- GaS (space group R3m), calculated at 600 K: r²SCAN+rVV10 median speed (heat carriers along the best direction) 2.2 km/s, median lifetime (heat carriers along the best direction) 17 ps
- MnPdO4 (space group C2/m), at 300 K: r²SCAN+U+rVV10 median speed (heat carriers along the best direction) 3.8 km/s, median lifetime (heat carriers along the best direction) 21 ps